Simulation summary

PBEsol run on hexagonal BaNi₃Zn₂ (P6/mmm) (remark: without LO-TO splitting) finished: highest phonon wavenumber at q = 0 (without LO–TO splitting) = 271 cm⁻¹
HSE06 run on monoclinic GaAlB₂P₄ (Pm), -2.4% biaxial strain in the (100) plane (remark: without LO-TO splitting) finished: highest phonon wavenumber at q = 0 (without LO–TO splitting) = 770 cm⁻¹
PBEsol run on trigonal TiV₂Rh₉ (P3̄m1) (remark: without LO-TO splitting) finished: highest phonon wavenumber at q = 0 (without LO–TO splitting) = 279 cm⁻¹
PBEsol run on orthorhombic TaMoPtNi (Pmmm) (remark: without LO-TO splitting) finished: highest phonon wavenumber at q = 0 (without LO–TO splitting) = 235 cm⁻¹